Calculated properties

Compound	Space group	Theory	Result
monoclinic TaNbO5	P2/m	MACE-MPA-0 (machine-learned potential)	cell volume (14 atoms) 180.2 Å³
triclinic CaSnTe2	P1	PET-MAD-S 1.6 (machine-learned potential)	cell volume V (Z = 1) 130.1 Å³
orthorhombic Co4Pd3Cu	Immm	PBEsol	cell volume V (16 atoms) 196.2 Å³
tetragonal CsRbF2	P4/mmm	LDA	unit cell volume 90.46 Å³; number of formula units Z 1; volume per atom 22.61 Å³
hexagonal Ta6FeAl2	P-62m	PBEsol	unit cell volume 148.1 Å³; number of atoms in the cell 9
hexagonal YScCSe	P-6m2	LDA	unit cell volume 137.9 Å³; number of atoms in the cell 8; volume per atom 17.24 Å³
MnP-type nickel monosilicide	Pnma	r2SCAN+rVV10	unit-cell volume 94.52 Å³; number of formula units Z 4
VTcI6	P31m	r2SCAN+rVV10	conventional cell volume 280.6 Å³; number of formula units Z 1
cubic Li2RhGe	F-43m	r²SCAN	conventional cell volume 207.2 Å³; number of formula units Z 4; volume per atom 12.95 Å³
B2 WMo	-	PET-MAD-S 1.6 (machine-learned potential)	conventional cell volume (2 atoms) 31.81 Å³; volume per atom 15.91 Å³
As2Pb2O7	Fd-3m	PBE	volume of the conventional unit cell 1142 Å³; number of atoms in the cell 88
NiAs-type MoN	P63/mmc	PBE+rVV10L	volume of the unit cell 40.35 Å³; number of formula units Z 2